| Formula | Symmetry | Method | Remark | Result |
|---|---|---|---|---|
| Hf3CoRh2Bi3 | Imm2, No. 44 | r²SCAN | - | unit cell volume 376.6 Å³; number of formula units Z 2 |
| C15 Laves phase BaPt2 | - | r²SCAN | - | unit cell volume (24 atoms) 510.0 Å³; volume per atom 21.25 Å³ |
| HfIr | P21/m, No. 11 | r²SCAN | - | volume of the conventional unit cell (4 atoms) 70.52 Å³; volume per atom 17.63 Å³ |
| Sc2In3YN6 | P3m1, No. 156 | GGA-PBEsol | - | unit cell volume 148.6 Å³; number of formula units Z 1 |
| Zr2SnWS6Se2 | Cm, No. 8 | r2SCAN+rVV10 | - | cell volume (24 atoms) 547.0 Å³ |
| Ga2AlN2P | P3m1, No. 156 | PET-OMAD-S (machine-learned potential) | - | cell volume 81.94 Å³; number of atoms in the cell 6; volume per atom 13.66 Å³ |
| GeAs | Cmc21 | r²SCAN | - | cell volume V 1279 Å³; number of atoms in the cell 48 |
| SbN2F5 | Immm, No. 71 | r2SCAN+D3(BJ) | doubtful: two programs disagree under rev-vdW-DF2 | conventional cell volume (Z = 2) 256.8 Å³ |
| CuCrSe2 | R3m, No. 160 | HSE12s | - | unit cell volume (hexagonal axes) 233.6 Å³; number of atoms in the cell 12 |
| LuHgF5 | C2/c, No. 15 | PBE0 | - | volume of the unit cell (Z = 4) 501.8 Å³ |
| InAl2As3 | I-4m2, No. 119 | AM05 | - | cell volume V (Z = 2) 295.8 Å³; volume per atom 24.65 Å³ |
| ZnBe4Se5 | Cmc21, No. 36 | r2SCAN+rVV10 | - | unit cell volume (Z = 4) 722.0 Å³ |
| Cs2SrSn2S4 | C2/m, No. 12 | PET-OMAD-S (machine-learned potential) | - | volume of the unit cell (18 atoms) 558.9 Å³ |
| TiAgCu2 | I-4m2, No. 119 | PET-OMat-S (machine-learned potential) | - | volume of the unit cell 115.9 Å³; number of formula units Z 2 |
| LiTcO4 | P21/c, No. 14 | r²SCAN | - | cell volume V (Z = 4) 334.3 Å³ |
| B2 NiMn | Pm-3m | r2SCAN-L | - | unit cell volume 24.86 Å³; number of atoms in the cell 2 |
| SnTe2 | P-3m1 | rev-vdW-DF2 | - | unit-cell volume (Z = 1) 93.87 Å³; volume per atom 31.29 Å³ |
| GdTiO3 | Pnma | r2SCAN+U | - | unit-cell volume (Z = 4) 237.2 Å³ |
| Li2O3 | C2/m, No. 12 | GGA-PBE | - | unit cell volume (20 atoms) 192.1 Å³; volume per atom 9.604 Å³ |
| InAg6Al | P4/mmm, No. 123 | PET-MAD-S 1.6 (machine-learned potential) | - | volume of the unit cell 141.0 Å³; number of formula units Z 1 |
| PtSeTe | P-3m1, No. 164 | GGA-PBEsol | - | unit cell volume (6 atoms) 130.9 Å³ |
| ScNbO4 | P-4m2, No. 115 | rSCAN | - | cell volume (Z = 1) 63.24 Å³ |
| SrFe2O4 | Cm, No. 8 | r²SCAN | - | volume of the conventional unit cell (Z = 4) 405.2 Å³; volume per atom 14.47 Å³ |
| InBr3 | C2/m | LAK | - | cell volume V 521.8 Å³; number of atoms in the cell 16 |
| CaPt3ZnAl | P2/m, No. 10 | PET-OMat-S (machine-learned potential) | - | cell volume V 108.2 Å³; number of formula units Z 1 |
| Cd3S2Te | P3m1, No. 156 | LDA | - | volume of the unit cell 159.0 Å³; number of atoms in the cell 6 |
| CrHfAs2 | P-3m1, No. 164 | GGA-PBEsol | - | cell volume V (Z = 1) 70.20 Å³; volume per atom 17.55 Å³ |
| Sm9Sb5O5 | P4/n, No. 85 | r²SCAN | - | volume of the unit cell 919.6 Å³; number of formula units Z 2; volume per atom 24.20 Å³ |
| body-centered cubic Ti | - | GGA-PBE | - | volume of the unit cell 34.52 Å³; number of atoms in the cell 2 |
| TiTeI | C2/m, No. 12 | HSE | - | cell volume V (12 atoms) 408.5 Å³; volume per atom 34.04 Å³ |
| wurtzite AlN | P63mc | LAK | - | cell volume (4 atoms) 41.91 Å³; volume per atom 10.48 Å³ |
| HfPtSi | Pnma, No. 62 | LDA | - | unit-cell volume 185.8 Å³; number of atoms in the cell 12 |